Simulation summary

Q: What does r2SCAN meta-GGA give for Sc<sub>3</sub>O [P6<sub>3</sub>22, #182] (remark: has imaginary modes)?
A: The most imaginary phonon frequency is -141 cm-1 and the highest phonon frequency is 374 cm-1.

Task: estimate the r²SCAN+rVV10 with HSE06 band edges result for the point defect V<sub>H</sub> in C<sub>28</sub>H<sub>16</sub>Cu<sub>2</sub>FeN<sub>12</sub> [P-1, #2] (Wyckoff 2i, x = 0.17, y = 0.49, z = 0.91, at equilibrium with the decomposition phases).
Answer: formation energy with Fermi level at valence band top (charge +1) 1.88 eV, formation energy with Fermi level at valence band top (charge 0) 1.91 eV and formation energy with Fermi level at valence band top (charge -1) 3.58 eV